{"formula": "gallium(II) sulfide", "sg": "Fmm2", "xc": "r2SCAN+D3(BJ)", "volume of the conventional unit cell [Å³]": 348.6, "number of formula units Z": 8, "volume per atom [Å³]": 21.79}
{"formula": "PbGe3", "sg": "P3m1", "xc": "rSCAN", "volume of the conventional unit cell (Z = 1) [Å³]": 109.5, "volume per atom [Å³]": 27.36}
{"formula": "cadmium oxide", "sg": "R3m", "xc": "PET-OMAD-S (machine-learned potential)", "volume of the conventional unit cell (hexagonal axes, Z = 9) [Å³]": 291.4, "volume per atom [Å³]": 16.19}
{"formula": "Sc2Co3Ir3B4", "sg": "Cmmm", "xc": "DFT (r2SCAN)", "volume of the conventional unit cell [Å³]": 278.3, "number of formula units Z": 2}
{"formula": "Mg2CdZnO4", "sg": "P4/mmm", "xc": "DFT (r2SCAN)", "volume of the conventional unit cell (8 atoms) [Å³]": 85.38}
{"formula": "ScZr2N3", "sg": "Immm", "xc": "DFT (r2SCAN)", "volume of the conventional unit cell (12 atoms) [Å³]": 141.7, "volume per atom [Å³]": 11.81}
{"formula": "C6H5ON2Cl", "sg": "P21/c", "xc": "HSE06+D3", "volume of the conventional unit cell [Å³]": 655.8, "number of atoms in the cell": 60}
{"formula": "B27 titanium monosilicide", "xc": "r2SCAN-L", "volume of the conventional unit cell (8 atoms) [Å³]": 117.9}
{"formula": "TiZrMg2N4", "sg": "P2/m", "xc": "PET-MAD-S 1.6 (machine-learned potential)", "volume of the conventional unit cell [Å³]": 85.59, "number of formula units Z": 1}
{"formula": "SrHOCl", "sg": "P6_3mc", "xc": "DFT (r2SCAN)", "volume of the conventional unit cell (8 atoms) [Å³]": 148.5}
{"formula": "Ru2Co3Ir4", "sg": "Imm2", "xc": "PET-OMat-S (machine-learned potential)", "volume of the conventional unit cell [Å³]": 236.7, "number of atoms in the cell": 18}
{"formula": "potassium iodide", "sg": "Fm-3m", "xc": "PET-OMAD-S (machine-learned potential)", "volume of the conventional unit cell (Z = 4) [Å³]": 343.9}
{"formula": "CuO", "sg": "P42/mmc", "xc": "r2SCAN-L", "volume of the conventional unit cell [Å³]": 43.87, "number of atoms in the cell": 4}
{"formula": "RhCaBa2", "sg": "Immm", "xc": "r2SCAN+rVV10", "volume of the conventional unit cell (8 atoms) [Å³]": 333.4, "volume per atom [Å³]": 41.67}
{"formula": "Bi2Ag6Cu", "sg": "P-62m", "xc": "SG4", "volume of the conventional unit cell (9 atoms) [Å³]": 174.7}
{"formula": "MgPdYGe2", "sg": "I-4m2", "xc": "DFT (r2SCAN)", "volume of the conventional unit cell [Å³]": 188.3, "number of formula units Z": 2}
{"formula": "Al2Ga2SbAs3", "sg": "R3m", "xc": "DFT-PBE", "volume of the conventional unit cell (hexagonal axes) [Å³]": 602.5, "number of formula units Z": 3}
{"formula": "Ni2CoMn", "sg": "F-43m", "xc": "AM05", "volume of the conventional unit cell [Å³]": 174.1, "number of atoms in the cell": 16}
{"formula": "Cd2SeS", "sg": "P-4m2", "xc": "DFT (r2SCAN)", "volume of the conventional unit cell [Å³]": 108.8, "number of atoms in the cell": 4}
{"formula": "FeTiAs", "sg": "Pnma", "xc": "DFT (r2SCAN)", "volume of the conventional unit cell [Å³]": 169.6, "number of formula units Z": 4}
{"formula": "PtCoFe2", "sg": "P4/mmm", "xc": "DFT (r2SCAN)", "volume of the conventional unit cell (4 atoms) [Å³]": 51.64}
{"formula": "InZnPdBa", "sg": "R3m", "xc": "DFT-PBEsol", "volume of the conventional unit cell (hexagonal axes, 12 atoms) [Å³]": 311.0, "volume per atom [Å³]": 25.92}
{"formula": "C22H10Cl4N2", "sg": "P-1", "xc": "r2SCAN+rVV10", "volume of the conventional unit cell [Å³]": 455.2, "number of atoms in the cell": 38}
{"formula": "KLiNb2O6", "sg": "R3", "xc": "DFT-PBEsol", "volume of the conventional unit cell (hexagonal axes, 30 atoms) [Å³]": 448.4}